Calculated properties

Calculations on Sc2Se3 [Fddd, orthorhombic] with r²SCAN+rVV10 yield a bulk modulus B of 54 GPa.

Calculations on Sc2SbSe [Pmma] with DFT-r2SCAN yield a bulk modulus B of 76 GPa.